DFT results

[r²SCAN] NaBaFeH6 [F-43m]: quadrupole coupling size (H) = 0.061 MHz, highest NQR line (H) = 0.050 MHz
[r²SCAN] Pt9In2Sb [P4/mmm]: quadrupole coupling size (Sb) = 7.55 MHz, highest NQR line (Sb) = 2.26 MHz
[r2SCAN+rVV10] LiSc2Br6 [C2/c]: quadrupole coupling size (Sc) = 12.6 MHz, highest NQR line (Sc) = 2.57 MHz
[r²SCAN] Cr2Pd2C [R-3m]: quadrupole coupling size (Pd) = 108 MHz, highest NQR line (Pd) = 31.6 MHz, field gradient Vzz (C) = 0.55 ×10²¹ V/m², field gradient's asymmetry (C) = 0.50
[r²SCAN] CaZr(PO4)2 [Pnma]: quadrupole coupling size (Zr) = 24.7 MHz, highest NQR line (Zr) = 6.95 MHz
[r²SCAN] TaVO5 [Pnma]: quadrupole coupling size (V) = 1.02 MHz, highest NQR line (V) = 0.214 MHz
[r²SCAN] CeCu2Ge2 [I4/mmm]: quadrupole coupling size (Ge) = 36.3 MHz, highest NQR line (Ge) = 6.04 MHz
[r²SCAN] Na2U2HfS6 [C2/m]: quadrupole coupling size (Hf) = 520 MHz, highest NQR line (Hf) = 111 MHz
[r²SCAN] Sc2CoAs2 [P6_3/mmc]: quadrupole coupling size (Co) = 120 MHz, highest NQR line (Co) = 25.8 MHz
[r²SCAN] Mg4PdZn2 [R-3m]: quadrupole coupling size (Zn) = 1.17 MHz, highest NQR line (Zn) = 0.351 MHz
[r²SCAN] VCoNiPt [Pmmm]: quadrupole coupling size (Co) = 29.3 MHz, highest NQR line (Co) = 5.79 MHz, field gradient Vzz (Ni) = 1.08 ×10²¹ V/m², field gradient's asymmetry (Ni) = 0.13, quadrupole coupling size (Ni) = 4.22 MHz, highest NQR line (Ni) = 2.12 MHz
[r²SCAN] Na2RhCuH6 [P-3m1]: quadrupole coupling size (H) = 0.061 MHz, highest NQR line (H) = 0.049 MHz